Simulation summary

formula, space group, theory, result
Cu3GeTe2, "P63/mmc, no. 194", vdW-DF3-opt2, unit cell volume (12 atoms) 235.6 Å³
K2ThGeSeS3, "Pm, no. 6", PET-OMat-S (machine-learned potential), volume of the conventional unit cell (8 atoms) 224.1 Å³; volume per atom 28.01 Å³
Ba3SiS2O3, R3m, r²SCAN, unit cell volume (hexagonal axes) 636.0 Å³; number of atoms in the cell 27
IrPTe, "P213, no. 198", DFT-LDA, conventional cell volume 213.9 Å³; number of atoms in the cell 12
ScYAlN3, "P3m1, no. 156", DFT-LDA, unit cell volume (6 atoms) 66.02 Å³
CaNiZnSi2, I-4m2, r²SCAN, unit cell volume (Z = 2) 161.3 Å³
Na5Sb4, "I4/mmm, no. 139", r2SCAN+rVV10, cell volume V (Z = 2) 476.6 Å³
ErAuAl, "F-43m, no. 216", MACE-MPA-0 (machine-learned potential), cell volume 285.7 Å³; number of formula units Z 4
BaCu2Ge, P63/mmc, r²SCAN, cell volume V 176.2 Å³; number of formula units Z 2; volume per atom 22.03 Å³
Sc2HCl2, "C2/m, no. 12", r²SCAN, volume of the conventional unit cell (20 atoms) 382.2 Å³
C4H6N2O2Ge, "Pmmn, no. 59", SevenNet-l3i5+D3(BJ) (machine-learned potential), volume of the unit cell (Z = 2) 338.1 Å³
ordered Ge0.5Si0.5MoSb, "P-4m2, no. 115", WC, volume of the conventional unit cell 107.7 Å³; number of atoms in the cell 6
PdC10N2H10Cl2, P-1, r2SCAN+rVV10, volume of the conventional unit cell (25 atoms) 271.5 Å³; volume per atom 10.86 Å³
SrCaLi2HfSe5, "Cm, no. 8", MACE-MPA-0+D3(BJ) (machine-learned potential), unit-cell volume 452.6 Å³; number of atoms in the cell 20
ordered Mg0.4Cd0.6S, "R-3m, no. 166", GGA-PBEsol, "unit cell volume (hexagonal axes, 30 atoms) 563.9 Å³"
CaAl2(CO3)2(OH)4·4H2O, P-1, r2SCAN+rVV10, conventional cell volume 507.8 Å³; number of formula units Z 2
CsNa2Bi, R-3m, PET-OMat-S (machine-learned potential), cell volume V (hexagonal axes) 515.9 Å³; number of atoms in the cell 12
C6H5FN2, "P-1, no. 2", r2SCAN+D3(BJ), cell volume V 280.2 Å³; number of atoms in the cell 28; volume per atom 10.01 Å³
V2Pt3Pd, "Pmm2, no. 25", OFR2, cell volume 84.94 Å³; number of formula units Z 1; volume per atom 14.16 Å³
YPd9Sn2, "P4/mmm, no. 123", r²SCAN, cell volume (Z = 1) 196.9 Å³; volume per atom 16.41 Å³
NaLiTaNbO6, C2, MACE-MPA-0 (machine-learned potential), unit cell volume 268.9 Å³; number of formula units Z 2
KLaIn2Br6, "R3, no. 146", PET-OMat-S (machine-learned potential), "volume of the unit cell (hexagonal axes, Z = 3) 1256 Å³"
BeMg3Hg3S7, "R3m, no. 160", GGA-PBE, cell volume V (hexagonal axes) 1002 Å³; number of atoms in the cell 42
SrMgLa2O5, Immm, rSCAN, unit cell volume (Z = 2) 269.9 Å³; volume per atom 15.00 Å³